formula  theory  remark  theoretical insulator gap [eV]
MgSrO2 gate dielectric on ML WSe2  dielectric-dependent PBE0  a learned potential made the glass; this method failed its lab check  4.920
Hf0.9B0.1O1.95 gate dielectric on GaN  dielectric-dependent PBE0  a learned potential made the glass  6.273
Zr0.9Sc0.1O1.95 gate dielectric on 4H-SiC  dielectric-dependent PBE0  a learned potential made the glass  5.620
amorphous Ba0.7Al0.3O1.15 on GaN  dielectric-dependent PBE0  a learned potential made the glass  4.726
amorphous Ga0.8Zn0.2O1.4 on InP  dielectric-dependent PBE0  a learned potential made the glass; this method failed its lab check  4.640
amorphous Ge2Sc2O7 on Si  dielectric-dependent PBE0  a learned potential made the glass; this method failed its lab check  5.991
amorphous Y0.8Si0.2O1.6 on monolayer MoSe2  dielectric-dependent PBE0  a learned potential made the glass; this method failed its lab check  6.271
Hf0.8In0.2O1.9 gate dielectric on GaN  dielectric-dependent PBE0  a learned potential made the glass  4.984
Ti0.9Y0.1O1.95 gate dielectric on 4H-SiC  dielectric-dependent PBE0  a learned potential made the glass  4.659
Sr0.2Be0.8O gate dielectric on 4H-SiC  dielectric-dependent PBE0  a learned potential made the glass  7.185
Al0.5Si0.5N1.17 gate dielectric on ML WSe2  dielectric-dependent PBE0  a learned potential made the glass; this method failed its lab check  4.263
amorphous Ti0.7Mg0.3O1.03N0.44 on GaN  dielectric-dependent PBE0  a learned potential made the glass  3.474
B0.8Ti0.2O1.6 gate dielectric on 4H-SiC  dielectric-dependent PBE0  a learned potential made the glass  7.389